Compound; Space group; Case; Method; Result
YbBiCl6; C2, monoclinic; -; r2SCAN+rVV10; abs(m_spin) on Yb (SOC) 0.79 μ_B
Bi2NiTiO6 (11-20) surface; R3, rhombohedral; top layer half a layer of O, then O, from the bulk band edges; r2SCAN+U; surface electron affinity 2.90 eV
Mg14MnCrO16; Pmmm, orthorhombic; -; r2SCAN+U; "shortest Mg–O bond length 2.01 Å; shortest Cr–O bond length 2.05 Å; shortest Mn–O bond length 2.11 Å"
LaPb3 (110) grown on lanthanum oxyorthosilicate (100); -; -; r2SCAN+rVV10; "minimum atom–atom distance between film and substrate 2.42 Å; interfacial dipole energy 1.92 eV"
YSeCl; Pmmn, orthorhombic; -; r2SCAN+rVV10; "conduction-band effective mass along a 1.0 m₀; electron effective mass me* along the b direction 1.2 m₀; effective mass of electrons along the crystallographic c axis 1.5 m₀"
HgCd2SeS2; Cmc21; -; r2SCAN+rVV10; effective mass of electrons 0.10 m₀
Cd3Se2Te (010) surface; Imm2, orthorhombic; 13.2 Å film; HISS; valence band maximum below the vacuum level 6.13 eV
TiTaFeRu; P4mm, tetragonal; -; r²SCAN; "site-projected magnetic moment of Ti -0.31 μ_B; site-projected magnetic moment of Ta -0.18 μ_B; site-projected magnetic moment of Fe 1.66 μ_B; site-projected magnetic moment of Ru 0.06 μ_B"